compound	symmetry	case	method	result
tetragonal AgMgLi2	P4/mmm, #123	periodic 1/1 multilayer	SevenNet-0 (machine-learned potential)	formation energy -0.2 eV/atom
orthorhombic RbPSe2	Imm2, #44	-	hybrid DFT (HSE06)	volume 44 Å³/atom